WRh₅ (Amm2, orthorhombic)
functional: r²SCAN
unit cell volume: 168.1 Å³
number of atoms in the cell: 12
volume per atom: 14.01 Å³